Calculated properties

Cd4TeSe3 (space group P-43m) by r2SCAN meta-GGA → slope of the CB edge energy vs. temperature at room temperature in a fixed cell -0.11 meV/K, zero-point shift ΔE_CBM excluding lattice expansion -17 meV, conduction band edge shift at room temperature (fixed lattice) -43 meV
ordered In1.5Al0.5O3 (space group R3, #146) by r2SCAN meta-GGA → atomic volume 11.5 Å3/atom
CoRhBi2 (space group P-3m1, #164) by r2SCAN+rVV10 → shear modulus 37 GPa, Young's modulus 98 GPa
NiRuAs6 (space group C2/m, #12) by r2SCAN meta-GGA → magnitude of e²qQ/h at the Ru site 21.3 MHz, highest Ru NQR frequency 6.26 MHz